According to r²SCAN+rVV10 shifted to the HSE06 gap, C₁₃H₁₈N₂O in P2₁ has a refractive index at 589 nm (along b) of 1.70, a refractive index at 589 nm (at 37° from a) of 1.74 and a refractive index at 589 nm (at 43° from c) of 1.75. According to r²SCAN+U shifted to the HSE06 gap, CoW₃(PO₄)₆ in R3 has a refractive index at 589 nm (across c) of 1.92 and a refractive index at 589 nm (along c) of 1.85. At the r²SCAN+rVV10 shifted to the HSE06 gap level, C7H6Cl2N2O in P21/c shows a refractive index at 589 nm (nearly perpendicular to the ab plane) of 1.67, a refractive index at 589 nm (along b) of 1.86 and a refractive index at 589 nm (at 4° from a) of 1.90. In experiments on Sc2O3 (Ia-3), the refractive index is 1.994 (at 589 nm). According to r²SCAN shifted to the HSE06 gap, B-type Sc₂O₃ in C2/m has a refractive index at 589 nm (at 8° from a) of 2.06, a refractive index at 589 nm (along b) of 2.11 and a refractive index at 589 nm (nearly perpendicular to the ab plane) of 2.11. According to r²SCAN+rVV10 shifted to the HSE06 gap, KAgNpBr₆ in P3̄1c has a refractive index at 589 nm (across c) of 1.98 and a refractive index at 589 nm (along c) of 1.92. According to r²SCAN+rVV10 shifted to the HSE06 gap, C₁₆H₂₄N₂NiO₁₀S₂ in P1̄ has a refractive index at 589 nm (at 39° from b) of 1.54, a refractive index at 589 nm (at 37° from c) of 1.89 and a refractive index at 589 nm (at 51° from a) of 1.99. At the r²SCAN shifted to the HSE06 gap level, LaZn₃N₃ in P6₃/mmc shows a refractive index at 589 nm (across c) of 2.93 and a refractive index at 589 nm (along c) of 2.79. At the r²SCAN+rVV10 shifted to the HSE06 gap level, Rb₅OBrCl₂ in Immm shows a refractive index at 589 nm (along a) of 1.60, a refractive index at 589 nm (along b) of 1.63 and a refractive index at 589 nm (along c) of 1.62. At the r²SCAN+rVV10 shifted to the HSE06 gap level, Na₃BiCl₆ in C2 shows a refractive index at 589 nm (nearly perpendicular to the ab plane) of 1.82, a refractive index at 589 nm (at 6° from a) of 1.85 and a refractive index at 589 nm (along b) of 1.85. At the r²SCAN+rVV10 shifted to the HSE06 gap level, Na₃Ba₂USe₆ in C2/m shows a refractive index at 589 nm (at 40° from c) of 2.58, a refractive index at 589 nm (along b) of 2.62 and a refractive index at 589 nm (at 18° from a) of 2.64. At the r²SCAN+U shifted to the HSE06 gap level, Na2FeAlSi4O12 in C2 shows a refractive index at 589 nm (at 9° from c) of 1.69, a refractive index at 589 nm (along b) of 1.71 and a refractive index at 589 nm (nearly perpendicular to the bc plane) of 1.72. At the r²SCAN+rVV10 shifted to the HSE06 gap level, C16H40Br6Mg4O5 in I-4 shows a refractive index at 589 nm (across c) of 1.60 and a refractive index at 589 nm (along c) of 1.61. At the r²SCAN+U shifted to the HSE06 gap level, Cs₂VO(P₂O₇) in Pnma shows a refractive index at 589 nm (along a) of 1.68, a refractive index at 589 nm (along b) of 1.59 and a refractive index at 589 nm (along c) of 1.61. According to r²SCAN+rVV10 shifted to the HSE06 gap, Ba₂NpCl₈ in C2/m has a refractive index at 589 nm (along b) of 1.94, a refractive index at 589 nm (at 6° from c) of 1.96 and a refractive index at 589 nm (nearly perpendicular to the bc plane) of 2.00. According to r²SCAN+rVV10 shifted to the HSE06 gap, Rb₂TiBr₅Cl in I4mm has a refractive index at 589 nm (across c) of 2.20 and a refractive index at 589 nm (along c) of 2.15. At the r²SCAN shifted to the HSE06 gap level, Na₃PSe₃S in R3c shows a refractive index at 589 nm (across c) of 2.30 and a refractive index at 589 nm (along c) of 2.23. At the r²SCAN shifted to the HSE06 gap level, Ca₂ScGaSe₅ in Cmc2₁ shows a refractive index at 589 nm (along a) of 2.84, a refractive index at 589 nm (along b) of 2.72 and a refractive index at 589 nm (along c) of 2.84. At the r²SCAN shifted to the HSE06 gap level, AgHgPuO₅ in C2/c shows a refractive index at 589 nm (at 28° from c) of 2.65, a refractive index at 589 nm (along b) of 2.84 and a refractive index at 589 nm (at 50° from a) of 3.48. According to r²SCAN shifted to the HSE06 gap, SrLaCuAlO₅ in Pbcm has a refractive index at 589 nm (along a) of 1.84, a refractive index at 589 nm (along b) of 2.23 and a refractive index at 589 nm (along c) of 2.19. According to r²SCAN shifted to the HSE06 gap, Ho₆WO₁₂ in R3̄ has a refractive index at 589 nm (across c) of 2.08 and a refractive index at 589 nm (along c) of 2.04. At the r²SCAN shifted to the HSE06 gap level, Cs₂CuF₆ in I4/mmm shows a refractive index at 589 nm (across c) of 1.77 and a refractive index at 589 nm (along c) of 1.88. At the r²SCAN shifted to the HSE06 gap level, BaCa₂CuF₈ in P1̄ shows a refractive index at 589 nm (at 44° from b) of 1.45, a refractive index at 589 nm (at 40° from c) of 1.48 and a refractive index at 589 nm (at 48° from a) of 1.48. According to r²SCAN shifted to the HSE06 gap, Li₃TlIn₂O₆ in C2/m has a refractive index at 589 nm (perpendicular to the ab plane) of 2.03, a refractive index at 589 nm (along a) of 2.09 and a refractive index at 589 nm (along b) of 2.09. At the r²SCAN shifted to the HSE06 gap + SOC level, CsTl₃Br₄ in Cmmm shows a refractive index at 589 nm (along a) of 2.16, a refractive index at 589 nm (along b) of 2.17 and a refractive index at 589 nm (along c) of 2.17.